Computed values

compound & space group & functional & conventional cell volume [Å³] & number of atoms in the cell \\
\hline
BaNdCo2O5 & Pmmm, orthorhombic & DFT (r2SCAN) & 117.6 & 9 \\